Computed values

SG4 gives cubic Cu<sub>3</sub>In (space group No. 221) a volume of the unit cell of 54.70 Å³ and a number of formula units Z of 1.
EAM (force field) gives fluorite-type Al<sub>2</sub>Cu a unit-cell volume (12 atoms) of 182.0 Å³ and a volume per atom of 15.17 Å³.
r2SCAN predicts that Ti2Rh2ZnCu (space group C2/m) has a volume of the conventional unit cell of 175.1 Å³ and a number of formula units Z of 2.
r2SCAN gives hexagonal Lu<sub>5</sub>Ge<sub>3</sub> (space group No. 193) a unit-cell volume of 364.2 Å³ and a number of formula units Z of 2.